First-principles data

Calculations on the V_O defect in tetragonal La2MgO4 (I4/mmm, no. 139) (4e position (0, 0, 0.18), grown under conditions most conducive to this defect) with r2SCAN with HSE06 band edges (remark: further charges may be stable; The perfect crystal gains by a distortion that a defect or a carrier set off in another calculation, so it is probably unstable at 0 K, and these numbers are for the undistorted form) yield a defect formation energy at the valence band maximum (q = +2) of -6.49 eV.
With r2SCAN with HSE06 band edges, we obtain for the Sn_Bi defect in triclinic Bi25GaO39 (P1, no. 1) (1a position (0.25, 0.07, 0.58), optimal growth conditions for forming this defect) a defect formation energy at the valence band maximum (q = +1) of -0.65 eV, a defect formation energy at the valence band maximum (q = 0) of 1.62 eV and a defect formation energy at the valence band maximum (q = -1) of 2.86 eV.
With r2SCAN with HSE06 band edges, we obtain for the S_Zn defect in 4H-ZnS (2b site (1/3, 2/3, 0.25), under the growth conditions most favorable for the defect) a defect formation energy at the valence band maximum (q = +2) of 1.56 eV, a defect formation energy at the valence band maximum (q = +1) of 1.72 eV, a defect formation energy at the valence band maximum (q = 0) of 2.39 eV, a defect formation energy at the valence band maximum (q = -1) of 4.35 eV and a defect formation energy at the valence band maximum (q = -2) of 6.69 eV.
With r2SCAN with HSE06 band edges, we obtain for the V_Al defect in monoclinic Al2Ge2O7 (C2/c, no. 15) (in the growth regime where the defect forms most readily) (remark: further charges may be stable) a defect formation energy at the valence band maximum (q = +3) of 3.64 eV, a defect formation energy at the valence band maximum (q = +2) of 3.52 eV, a defect formation energy at the valence band maximum (q = +1) of 4.72 eV, a defect formation energy at the valence band maximum (q = 0) of 7.10 eV, a defect formation energy at the valence band maximum (q = -1) of 8.70 eV and a defect formation energy at the valence band maximum (q = -2) of 10.96 eV.
With r2SCAN with HSE06 band edges, we obtain for vanadium at the zinc position in clinopyroxene CaZnGe2O6 (in the growth regime where the defect forms most readily) (remark: further charges may be stable) a defect formation energy at the valence band maximum (q = +3) of -5.37 eV, a defect formation energy at the valence band maximum (q = +2) of -4.64 eV, a defect formation energy at the valence band maximum (q = +1) of -2.73 eV, a defect formation energy at the valence band maximum (q = 0) of 1.09 eV and a defect formation energy at the valence band maximum (q = -1) of 6.25 eV.
With r2SCAN with HSE06 band edges, we obtain for interstitial Mn in HfO2 (Pca21) (in the growth that favours it most) (remark: further charges may be stable) a defect formation energy at the valence band maximum (q = -2) of 14.64 eV and a defect formation energy at the valence band maximum (q = -3) of 20.15 eV.
Calculations on Mg on Na's site in NaPrO2 (I41/amd) (in the growth that favours it most) with r2SCAN with HSE06 band edges (remark: further charges may be stable) yield a defect formation energy at the valence band maximum (q = +1) of -2.40 eV and a defect formation energy at the valence band maximum (q = -1) of 7.42 eV.
With r2SCAN with HSE06 band edges, we obtain for the N_P defect in orthorhombic IrPTe (Pbca, no. 61) (in the growth regime where the defect forms most readily) a defect formation energy at the valence band maximum (q = 0) of 3.33 eV, a defect formation energy at the valence band maximum (q = -1) of 4.99 eV and a defect formation energy at the valence band maximum (q = -2) of 6.81 eV.
Calculations on the V_O defect in orthorhombic ZnInAlO4 (Cmcm, no. 63) (at (0.24, 0.51, 0.25), Wyckoff 8g, synthesis conditions most conducive to this defect) with r2SCAN with HSE06 band edges (remark: further charges may be stable) yield a defect formation energy at the valence band maximum (q = +2) of -2.05 eV, a defect formation energy at the valence band maximum (q = +1) of 0.30 eV and a defect formation energy at the valence band maximum (q = 0) of 2.54 eV.
Calculations on the V_O defect in rhombohedral RbZn2(BO3)Cl2 (R32, no. 155) (in the growth regime where the defect forms most readily) with r2SCAN with HSE06 band edges (remark: further charges may be stable) yield a defect formation energy at the valence band maximum (q = +2) of -2.39 eV, a defect formation energy at the valence band maximum (q = +1) of 0.19 eV and a defect formation energy at the valence band maximum (q = 0) of 2.09 eV.
Calculations on Ga vacancy in SrGa2O4 (P21/c) (site 4e at 0.3 0.59 0.89, in the growth that favours it most) with r2SCAN with HSE06 band edges yield a defect formation energy at the valence band maximum (q = -3) of 12.95 eV.
Calculations on interstitial O in Ba2SrTeO6 (R-3) (in the growth that favours it most) with r2SCAN with HSE06 band edges yield a defect formation energy at the valence band maximum (q = 0) of 2.42 eV, a defect formation energy at the valence band maximum (q = -1) of 5.87 eV and a defect formation energy at the valence band maximum (q = -2) of 9.02 eV.
With r2SCAN with HSE06 band edges, we obtain for Sr on Ag's site in AgZn2InS4 (I-42m) (in the growth that favours it most) a defect formation energy at the valence band maximum (q = +1) of 0.41 eV and a defect formation energy at the valence band maximum (q = 0) of 2.55 eV.
Calculations on the Al_Mg defect in rhombohedral Mg3TeO6 (R-3, no. 148) (in the growth regime where the defect forms most readily) with r2SCAN with HSE06 band edges (remark: further charges may be stable) yield a defect formation energy at the valence band maximum (q = +1) of -1.92 eV and a defect formation energy at the valence band maximum (q = -1) of 7.09 eV.
Calculations on Al on Mg's site in Mg2HgCdS4 (I-42m) (in the growth that favours it most) with r2SCAN with HSE06 band edges yield a defect formation energy at the valence band maximum (q = +1) of -1.55 eV, a defect formation energy at the valence band maximum (q = 0) of 0.99 eV and a defect formation energy at the valence band maximum (q = -1) of 4.15 eV.
With r2SCAN with HSE06 band edges, we obtain for the V_Zn defect in tetragonal Mg3ZnO4 (P4/mmm, no. 123) (in the growth regime where the defect forms most readily) (remark: further charges may be stable) a defect formation energy at the valence band maximum (q = +2) of 4.28 eV, a defect formation energy at the valence band maximum (q = -1) of 3.78 eV and a defect formation energy at the valence band maximum (q = -2) of 4.78 eV.